First-principles data

Sm on Sr's site in SrSeO4 in P21/c was studied in r2SCAN with HSE06 band edges, where its ZPL energy for hole capture by the -1 charge state equals 4.26 eV, its reorganisation energy λ for hole capture by a centre of charge -1 equals 1.56 eV, its mean phonon energy ħω for hole capture at q = -1 equals 44 meV, its lower bound on the Huang–Rhys factor S for hole capture in charge state -1 equals 35.2, its classical barrier ΔE_b for non-radiative hole capture in the -1 charge state equals 1.18 eV and its PL band maximum ħω_max for radiative capture of a VBM hole in charge state -1 equals 2.71 eV.